Calculated properties

| Compound | Symmetry | Theory | Result |
|---|---|---|---|
| tetragonal Hf2CrPt | P4/mmm | PBEsol+DMFT | largest screened d-shell local moment in the paramagnetic phase 0.631 Bohr magnetons; maximum short-time (τ = 0) d-shell moment 2.003 Bohr magnetons; quasiparticle mass enhancement 1/Z 1.383 |
| Pd3Cu | Pm-3m | PBEsol+SOC | lowest ω_opt(Γ) (< 0 if imaginary) 154.1 cm⁻¹ |
| tetragonal HfTi2Ta | P4/mmm | DFT-r2SCAN | principal component of the electric field gradient at the hafnium site -9.37 ×10²¹ V/m²; EFG asymmetry parameter η at the Hf site 0.00; magnitude of CQ(Hf) 763 MHz; highest NQR transition frequency for Hf 164 MHz; principal component of the electric field gradient at the titanium site 0.70 ×10²¹ V/m²; EFG asymmetry parameter η at the Ti site 0.00 |
| rhombohedral K2ZnGeCl6 | R3 | DFT-PBEsol | lowest ω_opt(Γ) (< 0 if imaginary) 35.10 cm⁻¹; direction-averaged optical dielectric constant 2.759; orientationally averaged refractive index in the long-wavelength limit 1.661; signed birefringence (nε − nω) -0.077 |